DFT results

* tetragonal Ta7Mo [I4/mmm, No. 139]: r2SCAN+rVV10 unit cell volume 280.4 Å³, number of atoms in the cell 16
* Ti2Ta2Co2C [I-4m2]: DFT (PBE) unit cell volume 757.7 Å³, number of atoms in the cell 56
* triclinic Na2PdSnF8 [P-1, No. 2]: r2SCAN meta-GGA unit cell volume (12 atoms) 171.0 Å³, volume per atom 14.25 Å³
* orthorhombic CoPtSi2 [Pmc2_1, No. 26]: PET-OMat-S (machine-learned potential) unit cell volume (Z = 2) 107.6 Å³
* trigonal Cd4Pb2SSe5 [P3m1, No. 156]: r2SCAN meta-GGA unit cell volume (12 atoms) 374.3 Å³
* Cd6Te5Se [Cm]: r2SCAN meta-GGA unit cell volume (24 atoms) 819.4 Å³
* trigonal GaAlSb2 [P3m1, No. 156]: DFT (PBEsol) unit cell volume 115.2 Å³, number of formula units Z 1
* monoclinic CrV2SbO8 [C2/m, No. 12]: HSE06 hybrid DFT unit cell volume (Z = 2) 244.6 Å³
* tetragonal FeNi6Zn [P4/mmm, No. 123]: r2SCAN meta-GGA unit cell volume 87.28 Å³, number of formula units Z 1, volume per atom 10.91 Å³
* orthorhombic BaZn2S3 [Pmn2_1, No. 31]: r2SCAN meta-GGA unit cell volume 291.5 Å³, number of atoms in the cell 12
* tetragonal MnNi2CuN [P4/mmm, No. 123]: r2SCAN+rVV10 (remark: not the ground state) unit cell volume 53.41 Å³, number of atoms in the cell 5, volume per atom 10.68 Å³
* trigonal PtSn3Se4S4 [P-3m1, No. 164]: r2SCAN+rVV10 unit cell volume (12 atoms) 280.3 Å³
* tetragonal Ba4Sr2AlGaO2 [I4/mmm, No. 139]: DFT-LDA unit cell volume 569.6 Å³, number of formula units Z 2
* LaPtP [P63/mmc]: r2SCAN meta-GGA unit cell volume (Z = 2) 127.3 Å³, volume per atom 21.22 Å³
* trigonal Cu2InAlO4 [P-3m1, No. 164]: r2SCAN meta-GGA unit cell volume 94.02 Å³, number of formula units Z 1
* rhombohedral InGaAs2 [R3m, No. 160]: PET-OMAD-S+D3(BJ) (machine-learned potential) unit cell volume (hexagonal axes) 592.6 Å³, number of formula units Z 6, volume per atom 24.69 Å³
* trigonal NaCaSbCl6 [P312, No. 149]: HSE06 hybrid DFT unit cell volume 259.1 Å³, number of atoms in the cell 9
* tetragonal YPd2Si2 [I4/mmm, No. 139]: DFT (PBE) unit cell volume (Z = 2) 172.6 Å³, volume per atom 17.26 Å³
* Cs3Ag2AuCl6 [C2/m]: HSE06 hybrid DFT unit cell volume (24 atoms) 1204 Å³
* tetragonal SrMo2Si2C [P4/mmm, No. 123]: DFT (PBEsol) unit cell volume 97.01 Å³, number of formula units Z 1
* wurtzite SiGe [P63mc]: DFT (PBE) unit cell volume 88.29 Å³, number of formula units Z 2
* orthorhombic Al2In2AsSb3 [Cmm2, No. 35]: r2SCAN meta-GGA unit cell volume (16 atoms) 486.4 Å³
* rhombohedral GeSi5N8 [R-3m, No. 166]: MACE-MPA-0 (machine-learned potential) unit cell volume (hexagonal axes) 367.0 Å³, number of formula units Z 3
* tetragonal HgAl8 [I4/mmm, No. 139]: DFT (PBEsol) unit cell volume 304.2 Å³, number of formula units Z 2